Computed values

| Compound | Space group | Method | Result |
|---|---|---|---|
| La2ScNiRh2Sn3 | Amm2 | r²SCAN | convex hull distance ΔE_hull 71 meV/atom; cohesion energy 4.92 eV per atom; density of states at the Fermi level 0.58 per eV per atom; γ_bare 12.42 mJ/(mol K²); density 8.15 g cm⁻³; formation enthalpy with spin-orbit coupling -0.790 eV per atom |
| AgCu(SO4)2 | C2/m | r²SCAN | convex hull distance ΔE_hull 11 meV/atom; cohesion energy 4.06 eV per atom; density of states at the Fermi level 0.08 per eV per atom; γ_bare 2.3 mJ/(mol K²); density 4.18 g cm⁻³ |